Computed values

AlAu2Ce [Fm-3m], with the lattice vectors of CeAu2In by DFT (PBEsol) -> mean NN distance 3.031 angstrom, average distance from the Al site to its 8 nearest neighbors 3.031 angstrom
Si3Cl8 [F-43c] by r²SCAN+rVV10 -> E above hull 23 meV/atom, cohesive energy 3.61 eV/atom, ρ_calc 2.00 g cm⁻³